Simulation summary

With r2SCAN meta-GGA, we obtain for YCoP (space group P6₃/mmc) an energy above hull of 169 meV/atom, a cohesive energy of 5.16 eV/atom, a states at Fermi level of 0.49 per eV per atom, an unenhanced Sommerfeld coefficient of 3.48 mJ/(mol K²) and a density of 5.88 g/cm³.
Calculations on Hf₃CuAl₃Ge₂ (space group P6̄2m) with r2SCAN meta-GGA yield an energy above hull of 28 meV/atom, a cohesive energy of 5.13 eV/atom, a states at Fermi level of 0.14 per eV per atom, an unenhanced Sommerfeld coefficient of 2.88 mJ/(mol K²), a density of 9.18 g/cm³ and a formation energy with spin-orbit coupling of -0.520 eV/atom.
Calculations on Pd₅Pt₆Ag (space group Immm) with r2SCAN meta-GGA yield an energy above hull of 24 meV/atom, a cohesive energy of 4.81 eV/atom, a states at Fermi level of 1.57 per eV per atom, an unenhanced Sommerfeld coefficient of 44.3 mJ/(mol K²), a density of 16.45 g/cm³ and a formation energy with spin-orbit coupling of -0.026 eV/atom.
Calculations on KCuAm₂Se₄ (space group Cmcm) with r2SCAN+rVV10 yield an energy above hull of 0.0 meV/atom, a cohesive energy of 4.17 eV/atom, a states at Fermi level of 0.64 per eV per atom, an unenhanced Sommerfeld coefficient of 12.00 mJ/(mol K²), a density of 7.12 g/cm³ and a formation energy with spin-orbit coupling of -1.548 eV/atom.
With r2SCAN meta-GGA, we obtain for V₃Fe₂Ru₂ (space group R3̄m) an energy above hull of 87 meV/atom, a cohesive energy of 5.31 eV/atom, a states at Fermi level of 0.95 per eV per atom, an unenhanced Sommerfeld coefficient of 15.75 mJ/(mol K²) and a density of 8.55 g/cm³.
Calculations on TbPtGa (space group Pnma) with r2SCAN meta-GGA (remark: 4f levels left out) yield an energy above hull of 0.0 meV/atom, a states at Fermi level of 0.50 per eV per atom, an unenhanced Sommerfeld coefficient of 3.57 mJ/(mol K²), a density of 12.04 g/cm³ and a formation energy with spin-orbit coupling of -1.202 eV/atom.
With r2SCAN meta-GGA, we obtain for SrY₄Zn₅ (space group P4/mmm) an energy above hull of 30 meV/atom, a cohesive energy of 2.90 eV/atom, a states at Fermi level of 0.83 per eV per atom, an unenhanced Sommerfeld coefficient of 19.5 mJ/(mol K²) and a density of 5.39 g/cm³.
With r2SCAN meta-GGA, we obtain for Pd₂Pt₃Cu (space group P3̄m1) an energy above hull of 13 meV/atom, a cohesive energy of 4.94 eV/atom, a states at Fermi level of 1.42 per eV per atom, an unenhanced Sommerfeld coefficient of 20.04 mJ/(mol K²), a density of 16.33 g/cm³ and a formation energy with spin-orbit coupling of -0.086 eV/atom.
Calculations on V₂Ru₃Rh₃ (space group Pmmm) with r2SCAN meta-GGA yield an energy above hull of 47 meV/atom, a cohesive energy of 5.83 eV/atom, a states at Fermi level of 0.90 per eV per atom, an unenhanced Sommerfeld coefficient of 16.96 mJ/(mol K²) and a density of 11.03 g/cm³.
Calculations on IrPdGa₂ (space group P4/mmm) with r2SCAN meta-GGA yield an energy above hull of 46 meV/atom, a cohesive energy of 4.74 eV/atom, a states at Fermi level of 0.26 per eV per atom, an unenhanced Sommerfeld coefficient of 2.48 mJ/(mol K²), a density of 12.77 g/cm³ and a formation energy with spin-orbit coupling of -0.492 eV/atom.
With r2SCAN meta-GGA, we obtain for LaMgPdZn₂ (space group Imm2) an energy above hull of 39 meV/atom, a cohesive energy of 3.03 eV/atom, a states at Fermi level of 0.60 per eV per atom, an unenhanced Sommerfeld coefficient of 7.00 mJ/(mol K²) and a density of 6.46 g/cm³.
With r2SCAN meta-GGA, we obtain for ScHfAg (space group Cmcm) an energy above hull of 55 meV/atom, a cohesive energy of 4.54 eV/atom, a states at Fermi level of 0.79 per eV per atom, an unenhanced Sommerfeld coefficient of 5.61 mJ/(mol K²), a density of 8.87 g/cm³ and a formation energy with spin-orbit coupling of -0.124 eV/atom.
Calculations on Cs₂RbTl₂Br₇ (space group I4/mmm) with r2SCAN+rVV10 yield an energy above hull of 52 meV/atom, a cohesive energy of 2.82 eV/atom, a states at Fermi level of 0.19 per eV per atom, an unenhanced Sommerfeld coefficient of 5.3 mJ/(mol K²), a density of 4.63 g/cm³ and a formation energy with spin-orbit coupling of -1.345 eV/atom.
Calculations on Pd2Pt5Cu (space group I4/mmm) with r2SCAN meta-GGA yield an energy above hull of 0.0 meV/atom, a cohesive energy of 5.16 eV/atom, a states at Fermi level of 1.06 per eV per atom, an unenhanced Sommerfeld coefficient of 19.92 mJ/(mol K²), a density of 17.63 g/cm³ and a formation energy with spin-orbit coupling of -0.088 eV/atom.
Calculations on NbWNi₆ (space group Pmm2) with r2SCAN meta-GGA yield an energy above hull of 0.0 meV/atom, a cohesive energy of 5.47 eV/atom, a states at Fermi level of 0.58 per eV per atom, an unenhanced Sommerfeld coefficient of 10.88 mJ/(mol K²), a density of 11.07 g/cm³ and a formation energy with spin-orbit coupling of -0.177 eV/atom.
Calculations on NiCuAl (space group Cmcm) with r2SCAN meta-GGA yield an energy above hull of 37 meV/atom, a cohesive energy of 4.46 eV/atom, a states at Fermi level of 0.26 per eV per atom, an unenhanced Sommerfeld coefficient of 1.83 mJ/(mol K²) and a density of 7.07 g/cm³.